compound & space group & functional & remark & highest phonon wavenumber at q = 0 (without LO–TO splitting) [1/cm] \\
\hline
AgC2N3 (silver dicyanamide) & P3121 & r²SCAN+rVV10 & without LO-TO splitting & 2387 \\